Formula	Space group	Theory	Result
Pd6Y2Ge	P-3m1, no. 164	r²SCAN	ρλ product along the least favorable axis 31.8 ×10⁻¹⁶ Ω m²
HfPu2Li3Se6	C2/m, no. 12	r²SCAN	ρλ product along the least favorable axis 324 ×10⁻¹⁶ Ω m²; spin polarization P of the electric current 100 %
Rh3RuHf4	I4/mmm, no. 139	r²SCAN	ρλ product along the least favorable axis 9.75 ×10⁻¹⁶ Ω m²
Ba4AsSBr2	P2/m, no. 10	r²SCAN+rVV10	ρλ product along the least favorable axis 38.3 ×10⁻¹⁶ Ω m²
NbTaSi2Sb2	P4mm, no. 99	r²SCAN	ρλ product along the least favorable axis 51.8 ×10⁻¹⁶ Ω m²
GaInAu2	C2/m, no. 12	r²SCAN	ρλ product along the least favorable axis 10.2 ×10⁻¹⁶ Ω m²
Sn2Ni4Mg3	P-3m1, no. 164	r²SCAN	ρλ product along the least favorable axis 21.0 ×10⁻¹⁶ Ω m²
ZrPu2Na3S6	C2/m, no. 12	r²SCAN	ρλ product along the least favorable axis 337 ×10⁻¹⁶ Ω m²; spin polarization P of the electric current 100 %
AgRhLa2	R3m, no. 160	r²SCAN	ρλ product along the least favorable axis 35.8 ×10⁻¹⁶ Ω m²
GaCoIr2	P4/mmm, no. 123	r²SCAN	ρλ product along the least favorable axis 21.8 ×10⁻¹⁶ Ω m²; spin polarization P of the electric current 69 %
La5CO4	I4/m, no. 87	r²SCAN	ρλ product along the least favorable axis 15.1 ×10⁻¹⁶ Ω m²
Ni2NbTe2Se	P21/m, no. 11	r²SCAN+rVV10	ρλ product along the least favorable axis 283 ×10⁻¹⁶ Ω m²
ZnNb4C3	P63/mmc, no. 194	r²SCAN	ρλ product along the least favorable axis 149 ×10⁻¹⁶ Ω m²
V2CrSi	P42/mmc	r²SCAN	ρλ product along the least favorable axis 25.1 ×10⁻¹⁶ Ω m²
CuMg5	C2/m, no. 12	r²SCAN	ρλ product along the least favorable axis 12.0 ×10⁻¹⁶ Ω m²
Y5Si3	I4/mcm	r²SCAN	ρλ product along the least favorable axis 41.1 ×10⁻¹⁶ Ω m²; spin polarization P of the electric current 9 %
FeMnCr	I4mm, no. 107	r²SCAN	ρλ product along the least favorable axis 33.4 ×10⁻¹⁶ Ω m²; spin polarization P of the electric current 25 %
La2NiCuC	P4/mmm	r²SCAN	ρλ product along the least favorable axis 16.6 ×10⁻¹⁶ Ω m²
Al3Rh2Mg	Cmcm, no. 63	r²SCAN	ρλ product along the least favorable axis 17.5 ×10⁻¹⁶ Ω m²
InCo2Zr2	Cmmm, no. 65	r²SCAN	ρλ product along the least favorable axis 43.3 ×10⁻¹⁶ Ω m²
TiCrN2	R-3m, no. 166	r²SCAN	ρλ product along the least favorable axis 18.6 ×10⁻¹⁶ Ω m²; spin polarization P of the electric current -82 %
Ga8CoSc2	P4/mmm, no. 123	r²SCAN	ρλ product along the least favorable axis 25.5 ×10⁻¹⁶ Ω m²
AlNi15Co4	P4/mmm, no. 123	r²SCAN	ρλ product along the least favorable axis 14.8 ×10⁻¹⁶ Ω m²; spin polarization P of the electric current 60 %
NiSrGe2	R-3m, no. 166	r²SCAN	ρλ product along the least favorable axis 30.6 ×10⁻¹⁶ Ω m²
RhPrGe	Pnma, no. 62	r²SCAN	ρλ product along the least favorable axis 19.9 ×10⁻¹⁶ Ω m²
La2Ag4Zn3	Fmmm	r²SCAN	ρλ product along the least favorable axis 18.9 ×10⁻¹⁶ Ω m²
Rh2ZrMg3	Amm2, no. 38	r²SCAN	ρλ product along the least favorable axis 45.8 ×10⁻¹⁶ Ω m²
Pt3IrSr2Ge4	P-4m2, no. 115	r²SCAN	ρλ product along the least favorable axis 130 ×10⁻¹⁶ Ω m²
Rh3HoB2	P6/mmm, no. 191	r²SCAN	ρλ product along the least favorable axis 28.7 ×10⁻¹⁶ Ω m²
Gd2Rh2Cd	Immm	r²SCAN	ρλ product along the least favorable axis 20.2 ×10⁻¹⁶ Ω m²; spin polarization P of the electric current -18 %
AgPd6V	P4/mmm, no. 123	r²SCAN	ρλ product along the least favorable axis 20.8 ×10⁻¹⁶ Ω m²
Sr3In4Ga2	C2/m	r²SCAN	ρλ product along the least favorable axis 57.6 ×10⁻¹⁶ Ω m²